First-principles data

crystal & space group & case & theory & remark & result \\
\hline
hexagonal Si3N4 (10-10) with a tetragonal YSi2 (101) overlayer & - & - & r2SCAN+rVV10 & - & smallest cross-interface atomic separation 2.21 Å; interface dipole Δ -2.53 eV \\
ZnMg5O6 & C2/m & magnesium vacancy defect (Vac(Mg)), 4g site at (0, 0.33, 0) & r2SCAN with HSE06 band edges & further charges may be stable & emission bandwidth at 300 K for electron capture by a center of charge -1 0.64 eV \\
Co2FeAl & P4/mmm & - & DFT (PBEsol) & - & electron-phonon resistivity at 300 K 9 μΩ-cm \\
Cu2Ta3NbO11 & Cc & - & r2SCAN meta-GGA & - & net magnetization 0.0 μB/atom \\
V2CuSn & P4/mmm & - & r2SCAN meta-GGA & - & R at λ = 450 nm 53 %; R at λ = 550 nm 52 %; R at λ = 633 nm 52 %; R at λ = 650 nm 51 % \\
RbBrF6 & R-3m & (11-20) surface plane, d_slab = 11.7 Å & DFT-LDA & - & E_vac − E_CBM 4.5 eV \\
KAsTeO6 & P312 & - & r2SCAN meta-GGA & - & magnitude of CQ(As) 8.56 MHz; As NQR frequency ν_NQR (highest line) 4.28 MHz; Vzz(Te) 4.27 ×10²¹ V/m²; electric field gradient asymmetry η at the tellurium nucleus 0.00; Vzz(O) 11.8 ×10²¹ V/m²; electric field gradient asymmetry η at the oxygen nucleus 0.96 \\
LaMoN3 & Pmc21 & - & HSE06 hybrid DFT & - & calculated E_gap 2.1 eV \\